DFT results

When BaNbP₂ in R3̄m is calculated with PET-MAD-S 1.6 (machine-learned potential), the unit cell volume (hexagonal axes, 12 atoms) is 271.0 Å³.

When Na₃Sr₃As₂Sb in P6̄2m is calculated with DFT (PBEsol), the unit cell volume is 251.0 Å³ and the number of formula units Z is 1.

We ran MACE-MPA-0 (machine-learned potential) on TaMo₂ in Fmmm and found that its conventional cell volume is 197.9 Å³ and its number of atoms in the cell is 12.

When SiGeO₄ in P4̄2₁m is calculated with PET-OMat-S (machine-learned potential), the unit cell volume (12 atoms) is 106.4 Å³.

When GaGe₂Sb in I4̄2d is calculated with r²SCAN+rVV10, the unit cell volume (16 atoms) is 411.0 Å³ and the volume per atom is 25.69 Å³.

When Sn₃Si₅GeC₃ in Cm is calculated with vdW-DF2, the volume of the unit cell (24 atoms) is 476.7 Å³.

When LuCuGa in P6₃/mmc is calculated with PET-OMAD-S (machine-learned potential), the volume of the unit cell is 105.0 Å³, the number of formula units Z is 2 and the volume per atom is 17.50 Å³.

When Cd₃Mg₂SeTe₄ in I4̄m2 is calculated with DFT (PBEsol), the volume of the unit cell is 645.2 Å³ and the number of formula units Z is 2.

When C₈H₁₁FN₆O₇ in Cc is calculated with r²SCAN+rVV10, the unit-cell volume is 1170 Å³ and the number of formula units Z is 4.

We ran SevenNet-0 (machine-learned potential) on Hf3Ti3NiAl2 in Amm2 and found that its cell volume V is 324.5 Å³ and its number of atoms in the cell is 18.

When rutile HfO₂ is calculated with r2SCAN meta-GGA, the unit cell volume (Z = 2) is 75.38 Å³.

We ran HSEsol on Tm₂MgSe₄ spinel and found that its volume of the unit cell (56 atoms) is 1485 Å³.

When ZnSe is calculated with Stillinger-Weber (force field), the conventional cell volume is 182.2 Å³, the number of formula units Z is 4 and the volume per atom is 22.77 Å³.

We ran r²SCAN+D3 on Na₂ZnGe₂S₆ in Cc and found that its cell volume (44 atoms) is 992.6 Å³.

When Zn₃NCl₃ in Pm3̄m is calculated with DFT (PBEsol), the unit cell volume is 109.7 Å³ and the number of formula units Z is 1.

When GeV₂Br₆ in C2/m is calculated with r²SCAN+U+rVV10, the unit cell volume (Z = 2) is 484.0 Å³.

When YRe₂SiC in Cmcm is calculated with DFT (PBEsol), the unit cell volume (Z = 4) is 306.6 Å³.

When NbZn₂Mg in P4/mmm is calculated with rMS-RPBEl, the volume of the unit cell is 65.04 Å³ and the number of formula units Z is 1.

We ran TM on monoclinic MgWO₄ and found that its unit cell volume (Z = 2) is 131.5 Å³ and its volume per atom is 10.96 Å³.

When cubic Laves phase HfV₂ is calculated with DFT (PBEsol), the unit cell volume is 375.9 Å³, the number of formula units Z is 8 and the volume per atom is 15.66 Å³.

When Pt₄SeS₃ in P4̄m2 is calculated with r²SCAN+rVV10, the unit cell volume is 153.1 Å³, the number of formula units Z is 1 and the volume per atom is 19.14 Å³.

When NaScSn₂O₆ in C2/m is calculated with MACE-MPA-0 (machine-learned potential), the cell volume (Z = 2) is 294.7 Å³.

When La2AuZnSi2 in P-6m2 is calculated with SevenNet-0 (machine-learned potential), the unit-cell volume (Z = 1) is 138.3 Å³.

When BaSrCdP₂ in Cmc2₁ is calculated with DFT (PBEsol), the unit-cell volume (20 atoms) is 551.9 Å³.

When L12 Ni3Mn in Pm-3m is calculated with r2SCAN meta-GGA, the volume of the conventional unit cell is 44.68 Å³, the number of formula units Z is 1 and the volume per atom is 11.17 Å³.

When EuPtGe₃ in I4mm is calculated with PET-OMat-S (machine-learned potential), the unit cell volume (Z = 2) is 205.5 Å³.

We ran CHGNet 0.3.0 (machine-learned potential) on ScLaBiFeO₆ in R3 (remark: not the ground state) and found that its volume of the unit cell (hexagonal axes) is 398.2 Å³ and its number of formula units Z is 3.

We ran DFT (PBE) on NiFeS₁₅ in P1 and found that its conventional cell volume is 518.5 Å³, its number of formula units Z is 1 and its volume per atom is 30.50 Å³.

When Sn₃SiGeC₃ in R3m is calculated with DFT (PBE), the conventional cell volume (hexagonal axes) is 419.6 Å³ and the number of formula units Z is 3.

We ran DFT (PBEsol) on LaYLu₂O₆ in P4/mmm and found that its unit cell volume is 146.1 Å³ and its number of formula units Z is 1.

We ran PW91 on Cd₇S₆Se in R3m and found that its volume of the unit cell (hexagonal axes) is 1127 Å³, its number of formula units Z is 3 and its volume per atom is 26.82 Å³.

When Lu2O2Te in P-3m1 is calculated with PET-OMat-S (machine-learned potential), the unit cell volume (5 atoms) is 89.22 Å³.